DFT results

r²SCAN predicts that EuLi4N4Nb (No. 10) has a total magnetic moment of 0.00 μB/formula unit. r²SCAN predicts that Ni3SiO5 (C2/m) has a total magnetic moment of 0.00 μB/formula unit. r2SCAN+rVV10 predicts that AmO4Rb4 (No. 12) has a total magnetic moment of 0.00 μB/formula unit. r²SCAN predicts that C2La2Te (No. 15) has a total magnetic moment of 0.00 μB/formula unit. r²SCAN predicts that Pd5Pt7 (C2/m) has a total magnetic moment of 4.80 μB/formula unit. r²SCAN gives K2Ba3Hf2O5ClF5 (P4/nmm) a total magnetic moment of 0.00 μB/formula unit. r2SCANh gives Mg3S4Zn (No. 215) a total magnetic moment of 0.00 μB/formula unit. r2SCAN+rVV10 predicts that CsAsO2 (Pc) has a total magnetic moment of 0.00 μB/formula unit. r²SCAN predicts that Be2O5Sr3 (No. 14) has a total magnetic moment of 0.00 μB/formula unit. HSE06+D3 gives Cd2Se3Zn (No. 44) a total magnetic moment of 0.00 μB/formula unit. r²SCAN gives F5PdTl2 (No. 123) a total magnetic moment of 0.00 μB/formula unit. r²SCAN predicts that Cr7N32SnTiZn23 (No. 8) has a total magnetic moment of 0.00 μB/formula unit. r²SCAN gives Be17P7N3S2 (P321) a total magnetic moment of 0.00 μB/formula unit. r²SCAN predicts that TiAsTe (Immm) has a total magnetic moment of 0.00 μB/formula unit. r²SCAN gives Pt4Ta (No. 87) a total magnetic moment of 0.00 μB/formula unit. WC gives MnNi2Pt (No. 47) (remark: another spin order may be lower) a total magnetic moment of 4.73 μB/formula unit. r²SCAN predicts that BeC2Si2 (No. 160) has a total magnetic moment of 0.00 μB/formula unit. r²SCAN gives K3LiO4Si (No. 5) a total magnetic moment of 0.00 μB/formula unit. r²SCAN predicts that Ca16O24Pd3Sn (No. 2) has a total magnetic moment of 0.00 μB/formula unit. r²SCAN predicts that Co3Ir5 (No. 15) has a total magnetic moment of 7.53 μB/formula unit. r2SCAN+rVV10 gives BrCuO2Sr2 (No. 166) a total magnetic moment of 0.00 μB/formula unit. PBEsol+U predicts that CdCu2O4Sn (No. 164) (remark: another spin order may be lower) has a total magnetic moment of 0.61 μB/formula unit. r²SCAN gives AlC3Cr2Ti2 MAX phase a total magnetic moment of 0.00 μB/formula unit. GGA-PBEsol gives BiBrNdO4Sb (No. 139) (remark: another spin order may be lower) a total magnetic moment of 2.96 μB/formula unit.